Computed values

Compound	Space group	Theory	Result	experiment
InAuTm	P-62m	DFT-r2SCAN	density of states at the Fermi level with spin-orbit coupling 0.30 per eV per atom	-
Cr2Ti3	I4/mmm	DFT-r2SCAN	mean atomic volume 14.7 Å3/atom	-
InP(100)/InAs(100), lattice match 4	-	r²SCAN+rVV10	shortest interatomic distance across the interface 2.57 angstrom	-
WTe2	C2/m	r²SCAN+rVV10	modulus of elasticity in shear 23 GPa; Young's modulus 58 GPa	WTe2 (Pmn21): Young's modulus 149.1 GPa (monolayer)
SnGa2MgAs4	I-42m	HSE06 with spin–orbit coupling	relaxation-time-normalized electrical conductivity of the undoped crystal parallel to the a axis at 600 K 6.7e-05 ×10¹⁸ per Ω m s; relaxation-time-normalized electrical conductivity of the undoped crystal parallel to the a axis at 900 K 0.0046 ×10¹⁸ per Ω m s; σcc/τ at zero doping and T = 600 K 6.4e-05 ×10¹⁸ per Ω m s; σcc/τ at zero doping and T = 900 K 0.0044 ×10¹⁸ per Ω m s	-
AgSO4·H2O	P-1	DFT-HSE06	calculated minimum vertical gap between the valence and conduction bands 2.21 eV	-
La2Pt9Ga	Cmmm	DFT-r2SCAN	ωp 3.52 eV; Fermi-surface rms average of vF 4.23 ×10⁵ m/s; product of resistivity and mean free path 17.8 ×10⁻¹⁶ Ω m²; lowest plasma frequency ωp 3.27 eV; largest principal plasma frequency 3.72 eV; resistivity–mean free path product along the best axis 16.2 ×10⁻¹⁶ Ω m²	-
Pd3Se4	Fd-3m	PET-OMat-S (machine-learned potential)	formation enthalpy -0.30 eV per atom	-